Crystal & Space group & Functional & Result \\
\hline
Ir4Hg3Si & I4/mmm & DFT-PBEsol & conventional cell volume 252.7 Å³; number of atoms in the cell 16 \\
rhombohedral GeSb$_{2}$Se$_{2}$Te$_{2}$ & R3m & rVV10 & conventional cell volume (hexagonal axes) 624.0 Å³; number of atoms in the cell 21; volume per atom 29.71 Å³ \\
orthorhombic ordered PbSn$_{4}$Se$_{0.5}$S$_{0.5}$Te$_{4}$ & Cmmm & DFT-r2SCAN & conventional cell volume (40 atoms) 1264 Å³; volume per atom 31.59 Å³ \\
monoclinic Hf$_{3}$ZrN$_{4}$ & C2/m & DFT-r2SCAN & conventional cell volume 186.1 Å³; number of formula units Z 2 \\
monoclinic SnV$_{2}$O$_{6}$ & C2/c & PET-OMAD-S (machine-learned potential) & conventional cell volume (Z = 4) 401.5 Å³ \\
Fe₆ErGe₆ & P6/mmm, hexagonal & DFT-r2SCAN & conventional cell volume (13 atoms) 184.2 Å³; volume per atom 14.17 Å³ \\
Li3NbTe4 & P-43m & TPSS & conventional cell volume 301.6 Å³; number of formula units Z 1; volume per atom 37.70 Å³ \\
cubic Ga$_{4}$AsP$_{3}$ & P-43m & GFN1-xTB (tight binding) & conventional cell volume 182.6 Å³; number of formula units Z 1 \\
Sm9Fe8Ge12O48 & C2 & DFT-r2SCAN & conventional cell volume 1927 Å³; number of atoms in the cell 154 \\
orthorhombic SrTeSe$_{2}$ & Aea2 & r²SCAN+rVV10 & conventional cell volume 481.3 Å³; number of formula units Z 4; volume per atom 30.08 Å³ \\
Ba2Cu3O4Cl2 & I4/mmm & r²SCAN+rVV10 & conventional cell volume 415.8 Å³; number of atoms in the cell 22 \\
3R-MoS$_{2}$ & - & DFT (LDA) & conventional cell volume (hexagonal axes, Z = 3) 151.8 Å³ \\
rhombohedral LaYLuScO$_{6}$ & R3 & MACE-MPA-0 (machine-learned potential) & conventional cell volume (hexagonal axes, 30 atoms) 480.3 Å³ \\
tetragonal ZrTiSi & I4/mmm & DFT-PBEsol & conventional cell volume (12 atoms) 204.8 Å³ \\
rhombohedral CdHgSeTe & R3m & DFT-PBEsol & conventional cell volume (hexagonal axes) 377.2 Å³; number of formula units Z 3 \\
cubic Ti$_{2}$C & - & r²SCAN+rVV10 & conventional cell volume 636.0 Å³; number of formula units Z 16 \\
LiTi7V7O24(SO4) & P1 & r²SCAN+U & conventional cell volume 517.9 Å³; number of atoms in the cell 44 \\
orthorhombic HfZrAg$_{4}$ & Immm & MACE-MPA-0 (machine-learned potential) & conventional cell volume 229.9 Å³; number of formula units Z 2 \\
monoclinic MnNi$_{4}$Cu$_{3}$ & P2/c & DFT-r2SCAN & conventional cell volume 179.4 Å³; number of atoms in the cell 16; volume per atom 11.21 Å³ \\
monoclinic Ag$_{5}$SbTe$_{4}$ & C2/m & r²SCAN+rVV10 & conventional cell volume (Z = 2) 510.6 Å³ \\
rhombohedral Sc$_{2}$CoZn$_{16}$ & R3m & DFT-r2SCAN & conventional cell volume (hexagonal axes, 57 atoms) 840.8 Å³ \\
cubic PbTiO3 & Pm-3m & rev-vdW-DF2 & conventional cell volume 61.42 Å³; number of formula units Z 1 \\
Ta₂CsSe₄ & Pmmn, orthorhombic & DFT-r2SCAN & conventional cell volume (Z = 4) 778.7 Å³ \\
rhombohedral CsSc$_{15}$In$_{14}$Hf$_{6}$Se$_{42}$ & R-3 & r²SCAN+rVV10 & conventional cell volume (hexagonal axes, Z = 3) 6447 Å³; volume per atom 27.55 Å³ \\